Crystal  Method  Remark  Effective work function [eV]
HfO₂ covered by crystalline Ti₃WC₄, interfacial oxygen 4.5 nm⁻²  DFT-r2SCAN  a learned potential made the glass; this method failed its lab check  3.846
ZrO₂ covered by crystalline HfN, interfacial oxygen 4.5 nm⁻²  DFT-r2SCAN  a learned potential made the glass; this method failed its lab check  3.615
ZrO₂ covered by Ba₃Re  DFT-r2SCAN  a learned potential made the glass; this method failed a lab check: effective work function on HfO₂  3.564
ZrO₂ covered by crystalline MoTiC₂, interfacial oxygen 4.5 nm⁻²  DFT-r2SCAN  a learned potential made the glass; this method failed its lab check  3.978
HfO₂ covered by Mg₃La  DFT-r2SCAN  a learned potential made the glass; this method failed a lab check: effective work function on HfO₂  3.22
Pt3Re on amorphous ZrO2  DFT-r2SCAN  a learned potential made the glass; this method failed a lab check: effective work function on HfO₂  4.857
Al₂O₃ covered by CoPd  DFT-r2SCAN  a learned potential made the glass; this method failed a lab check: effective work function on HfO₂  4.820